Calculated properties

r2SCAN predicts that MnFeSi2 in P4/mmm has a dip position in the reflection spectrum of 660 nm and a reflectance at the dip minimum of 38 %.
PBEsol gives Sr<sub>4</sub>SnTe<sub>5</sub> in I4/mmm, #139 (+0.75% [001] uniaxial strain) a min. optical phonon freq. at Γ (imag. as negative) of -51.18 1/cm.
r2SCAN gives high-temperature monoclinic bismuth phosphate (temperature: 300 K) a cubic force at classical thermal amplitudes (% of harmonic) of 13, a four-phonon scattering as a percentage of all scattering of heat-carrying phonons of 15 and a percentage contribution of tunneling to thermal conductivity of 7.
rVV10 gives InGeCrF<sub>6</sub> in P3, #143 (remark: doubtful) a lattice constant c of 5.232 Å, a minimum first-shell distance around Ge of 2.035 Å and a longest center-to-vertex distance in the Ge coordination polyhedron of 2.035 Å.
rev-vdW-DF2 gives TeSe<sub>5</sub> in C2, #5 a density of 5.46 g cm⁻³ and a decomposition energy ΔE<sub>d</sub> (compound minus competing phases) of 3 meV/atom.
r2SCAN+rVV10 gives PtAu<sub>2</sub>Sb<sub>6</sub> in P-31m, #162 (remark: metallic, and in good metals electrons carry most of the heat) a ratio of bulk to shear moduli (K/G) of 2.70, a longitudinal elastic wave velocity (v<sub>l</sub>) of 3.74 km/s, a transverse acoustic velocity of 1.86 km/s, a mean sound velocity v<sub>m</sub> of 2.09 km/s, a Debye temperature θ<sub>D</sub> of 211 K and a theoretical minimum κ<sub>L</sub> of 0.48 W/(m K).
r2SCAN+rVV10 predicts that Fm-3m Cu(111) on P63/mmc LaSeF(10-12), fit 2 has a d<sub>min</sub> (film–substrate) of 2.30 Å and an interfacial dipole energy of 1.74 eV.
r2SCAN+rVV10 predicts that AuIn<sub>5</sub>Se<sub>8</sub> in P-42m, #111 has a m<sub>e</sub>* (DOS) of 0.10 m_e, a CB effective density of states at 300 K of 8.5e+17 per cm³, an energy separation to the next conduction band of 1.22 eV, a hole mass of 1.5 m_e, a density-of-states mass m<sub>d</sub>* for holes of 5.4 m_e and an effective density of states in the valence band at 300 K of 3.1e+20 per cm³.
r2SCAN predicts that FeRuP in Pnma, #62 has an electric field gradient V<sub>zz</sub> at P of -2.08 ×10²¹ V/m² and a η of the EFG at P of 0.80.
r2SCAN gives Be<sub>2</sub>SnSiN<sub>4</sub> in Pc, #7 (remark: with spin-orbit coupling) a decomposition energy ΔE<sub>d</sub> (compound minus competing phases) of 52 meV/atom.
PBEsol predicts that a (1 0 0) slab of V<sub>5</sub>Ge in Cmmm, #65 (film 4.1 angstroms in thickness) has a DOS within ~0.2 eV of E<sub>F</sub> of 1.224 states/eV per atom.
r2SCAN+rVV10 shifted to the HSE06 gap predicts that Rb<sub>3</sub>K<sub>3</sub>PbBr<sub>8</sub> in R-3m, #166 has a refractive index n (λ → ∞) of 1.69, a high-frequency dielectric constant of 2.86, a real refractive index (589 nm) of 1.73, an optical anisotropy Δn in the long-wavelength limit of 0.001, a double refraction for 589 nm light of 0.001 and a ν<sub>d</sub> of 25.
r2SCAN+U predicts that KZnCrF<sub>6</sub> in P-31c, #163 (temperature: 300 K) has a lattice thermal conductivity of 2.1 W/(m K), an isotopically pure lattice thermal conductivity of 2.1 W/(m K), a lattice thermal conductivity at a grain size of 100 nm of 1.9 W/(m K), a phononic thermal diffusivity of 0.93 mm²/s, a C<sub>V</sub> per unit volume of 2.30 MJ/(m³ K) and a heat-capacity-weighted phonon–phonon linewidth in per cent of frequency of 3.4.
HSE06+SOC gives hole carriers in Ba<sub>2</sub>ZnAs<sub>2</sub> in Ibam, #72 a maximum power factor divided by relaxation time at 300 K of 26 ×10¹⁰ W/(m K² s), a maximum power factor divided by relaxation time at 600 K of 48 ×10¹⁰ W/(m K² s) and a maximum power factor divided by relaxation time at 900 K of 62 ×10¹⁰ W/(m K² s).
r2SCAN gives Ta<sub>5</sub>VMo<sub>4</sub> in P4/mmm, #123 a Ta 5d contribution to N(E<sub>F</sub>) in states per eV per Ta atom of 0.52, a V 3d contribution to N(E<sub>F</sub>) in states per eV per V atom of 1.16 and a Mo 4d contribution to N(E<sub>F</sub>) in states per eV per Mo atom of 0.64.
r2SCAN predicts that Sc<sub>4</sub>In<sub>2</sub>O<sub>9</sub> in P-3c1, #165 has an average volume per atom of 12.1 Å3/atom.
HSE06 gives Rb<sub>4</sub>PdPtH<sub>4</sub> in Cmmm, #65 (remark: doubtful: it includes the strain energy of another functional's geometry) an enthalpy of formation of -0.33 eV atom⁻¹.
r2SCAN gives Mg<sub>2</sub>LaBiO<sub>6</sub> in R3, #146 (ordering with R3 symmetry, 50% of pairs unlike) an average volume per atom of 12.8 Å3/atom.
r2SCAN predicts that SrZrPt<sub>2</sub>Ga<sub>2</sub> in P-3m1, #164 has an average interband ε₂ between 800 and 2500 nm of 20.
r2SCAN+rVV10 gives the Re(0001)/monoclinic MoO<sub>2</sub>(010) interface a work of separation of 3.17 J/m^2, a d<sub>min</sub> (film–substrate) of 2.08 Å and a contact potential difference (CPD) of -1.13 eV.
r2SCAN+SOC predicts that n-type conduction in BaCuScTe<sub>3</sub> in Cmcm, #63 (remark: The undoped crystal's own electrons and holes change the coefficient by 10 μV/K or more up to 10¹⁸ per cm³ at 300 K, up to 10¹⁹ at 600 K and up to 10²⁰ at 900 K, and the second set's often at heavier doping and lower temperature too. Those values, of which some even have their sign reversed, hang on the gap, and on giving electrons and holes the same relaxation time. r2SCAN usually makes a gap too narrow. HSE06 gives these bands a gap of 0.60 eV) has a maximum power factor divided by relaxation time at 300 K of 4.0 ×10¹⁰ W/(m K² s), a maximum power factor divided by relaxation time at 600 K of 11 ×10¹⁰ W/(m K² s) and a maximum power factor divided by relaxation time at 900 K of 21 ×10¹⁰ W/(m K² s).
r2SCAN+rVV10 predicts that NaUBr<sub>6</sub> in C2/c, #15 has an average volume per atom of 33.7 Å3/atom.
EAM (force field) predicts that Ta<sub>3</sub>W<sub>3</sub>Mo<sub>2</sub> in Immm, #71 (+1.2% [001] uniaxial strain) has a strain energy per atom of 2.151 meV/atom and a uniaxial stress (+ tensile, − compressive) of 3.494 GPa.
r2SCAN+rVV10 with HSE06 band edges gives a CdAs<sub>2</sub>O<sub>6</sub>(10-10)/Cs<sub>2</sub>O(0001) junction a VBO (CdAs<sub>2</sub>O<sub>6</sub> − Cs<sub>2</sub>O) of -4.04 eV and a CBO (CdAs<sub>2</sub>O<sub>6</sub> − Cs<sub>2</sub>O) of -2.08 eV.
r2SCAN gives Au<sub>6</sub>Ga<sub>2</sub>Sb in C2/m, #12 an ε″ (interband, 0.5 eV) of 103, an ε″ (interband, 0.75 eV) of 85, an ε″ (interband, 1 eV) of 67, an ε″ (interband, 1.25 eV) of 54, an ε″ (interband, 1.5 eV) of 44 and an ε″ (interband, 2 eV) of 21.
PBEsol gives Ba<sub>2</sub>TlVO<sub>6</sub> in I4/m, #87 (in the Ba<sub>2</sub>TlNbO<sub>6</sub> lattice) (remark: doubtful) a min. optical phonon freq. at Γ (imag. as negative) of -75.09 1/cm.
r2SCAN+U predicts that K<sub>2</sub>ZnPu<sub>3</sub>O<sub>12</sub> in P-1, #2 has a net spin moment of 0.11 μB/atom.
r2SCAN gives TaRuRhZn in F-43m, #216 a volume-normalised absorption cross-section of a small spherical particle in water over 400–700 nm of 7.8 μm²/μm³ and a volume-normalised absorption cross-section of a small spherical particle in water over 700–1350 nm of 3.2 μm²/μm³.
r2SCAN predicts that Hf3Ni2Rh2As4 in Pm has a plasma frequency ω<sub>p</sub> of 2.14 eV, an RMS Fermi velocity of 2.31 ×10⁵ m/s, a ρλ of 26.4 ×10⁻¹⁶ Ω m², a plasma frequency along the direction where it is lowest of 1.28 eV, an ω<sub>p</sub>,max of 2.74 eV and a figure of merit ρλ along the optimal transport axis of 16.4 ×10⁻¹⁶ Ω m².
r2SCAN predicts that TaNbW6 in P4/mmm has an enthalpy of formation of -0.08 eV atom⁻¹.
MS-PBEl gives CaGa2TiO6 in R3 an average volume per atom of 11.0 Å3/atom.
HSE06 gives a (1 0 0) slab of Pt<sub>2</sub>AgZn<sub>2</sub> in P4/mbm, #127 (film 3.7 angstroms in thickness) (remark: doubtful: the k-mesh, or the interpolation on it, may be too coarse) an E<sub>vac</sub> − E<sub>F</sub> of 4.71 eV.